evGW0 from r²SCAN predicts that CdITe (C2/m) has a smallest direct gap from eigenvalue self-consistent GW0 of 2.54 eV.

r²SCAN+SOC gives holes in the valence band of hexagonal OZr (P-62m) (remark: The undoped crystal's own electrons and holes change the coefficient by 10 μV/K or more up to 10²⁰ per cm³ at 300 K, up to 10²¹ at 600 K and up to 10²¹ at 900 K, and the second set's often at heavier doping and lower temperature too. Those values hang on the overlap, and on giving electrons and holes the same relaxation time. r2SCAN can close a real gap. HSE06 gives these bands no gap) a thermoelectric power (TEP) at 900 K with doping of 1e+18 per cubic centimetre of 2 μV/K, a thermoelectric power (TEP) at 900 K with doping of 1e+19 per cubic centimetre of 4 μV/K, a thermoelectric power (TEP) at 900 K with doping of 1e+20 per cubic centimetre of 25 μV/K and a thermoelectric power (TEP) at 900 K with doping of 1e+21 per cubic centimetre of 67 μV/K.

SG4 gives PdAuCu3 (C2/c) (+3% shear strain between [010] and [100]) a N(E) within ~0.2 eV of E_F of 0.315 states/eV per atom.

r²SCAN+U predicts that In2UCl6 (P21/c) has a U–Cl nearest-neighbor distance of 2.62 Å and an In–Cl nearest-neighbor distance of 3.09 Å.

HSE06 gives Ru_{Ge} in ilmenite-type GeMgO3 (substituted fraction x = 1/8) (remark: doubtful: it includes the strain energy of another functional's geometry) an energy of substitution of 2.6 eV.

r2SCAN gives BeCd4S5 (I-4) (remark: signs depend on the cell's orientation) a SHG coefficient d14 of 9.87 pm/V and a SHG coefficient d31 of 8.06 pm/V.

r2SCAN gives AgBiF5 (C2/c) a largest sphere-integrated spin magnetic moment of 0.49 μ_B and an energy of the lowest competing magnetic order relative to the lowest altermagnetic order of -2.6 meV per magnetic atom.

r²SCAN shifted to the HSE06 gap predicts that Ba2CsIO6 (R-3) has an energy at which direct absorption first reaches 1 per micrometre of 5.11 eV, a theoretical energy difference ΔE (absorption onset minus band gap) of 0.61 eV, an energy at which direct absorption first reaches 10 per micrometre of 5.95 eV, a direct absorption coefficient at 589 nm of 0.00 per μm and an ideal PCE at 0.5 μm absorber thickness (direct transitions only) of 0.0 %.

WC gives BrF6Rb (R-3m) (+3% equibiaxial strain in (10-10)) a strain energy E_s of 2.495 meV atom⁻¹ and a direction-averaged in-plane stress σ_ip (positive for tension) of 0.760 GPa.

HSE06+BSE gives Ba2BiO6Sc (R-3) an E_b^exc of the direct-exciton ground state of 0.564 eV and an index of refraction at 589 nm (excitons included) of 2.233.

r2SCAN gives Cu6Zn6In (Immm) a copper 3d density of states at the Fermi energy per eV per copper atom of 0.054, a zinc 3d density of states at the Fermi energy per eV per zinc atom of 0.005, an indium 5s density of states at the Fermi energy per eV per indium atom of 0.036 and an indium 5p density of states at the Fermi energy per eV per indium atom of 0.35.

r2SCAN predicts that CoCuPd2 (R-3m) has a Re ε_r at 633 nm wavelength of -11 and an imaginary part of the dielectric constant at a wavelength of 633 nm of 22.